First-principles data

Cr3Ta8O24 [Pmm2] by r²SCAN+U => Bader partial charge averaged over Cr sites 1.87 e, Bader partial charge averaged over Ta sites 3.00 e, Bader partial charge averaged over O sites -1.23 e
CrNi14Ir [Amm2] by r2SCAN meta-GGA => computed electronic band gap 0.00 eV
Mn3ClF5 [Cmmm] by r²SCAN+U (remark: has imaginary modes) => minimum phonon frequency (negative if imaginary) -32 cm⁻¹, highest lattice vibrational frequency 479 cm⁻¹, frequency of the uppermost LO branch as q → 0 464 cm⁻¹
Sr2CuZn2 [C2/m] by r2SCAN meta-GGA => bulk resistivity times mean free path along the axis where the product is largest 34.3 ×10⁻¹⁶ Ω m²
double perovskite Cs2LiGdCl6 by r²SCAN+rVV10 => energy above the convex hull 0.0 meV atom⁻¹, cohesive energy (E_coh) 4.05 eV per atom, calculated density 3.76 g cm⁻³
LaRh [Cmcm] by r2SCAN meta-GGA => volume per atom 23.6 Å³ per atom
MnRhIrPt [Pmmm] by r2SCAN meta-GGA => density of states at the Fermi level with spin-orbit coupling 0.69 per eV per atom, atomisation energy per atom including spin-orbit effects 5.32 eV per atom
TbRuGe [Pnma] by r2SCAN meta-GGA => bulk modulus B0 132 GPa
Ba2CuAsP [Cmc2_1] by r²SCAN+rVV10 => average Bader volume of Ba 28.9 Å3, average Bader volume of Cu 17.5 Å3, average Bader volume of As 39.8 Å3, average Bader volume of P 30.7 Å3
Bi2OSe2 [P4/nmm] by r²SCAN+SOC => hole-band spin splitting 0.00 meV, valence-band spin-splitting coefficient α 0.00 eV Å, spin-splitting energy ΔE (CB) 0.00 meV, k-linear conduction-band spin-splitting coefficient 0.00 eV Å
Nd2OSeF2 [P6_3/m] by r2SCAN meta-GGA => volume per atom 17.9 Å³ per atom
RbTlUCl6 [P-31c] by r²SCAN+U => computed electronic band gap 1.86 eV